DFT results

We ran HSE12s on Cr1 Ta2 Ti2 (P1̄, no. 2) and found that its volume of the unit cell is 81.54 Å³ and its number of atoms in the cell is 5.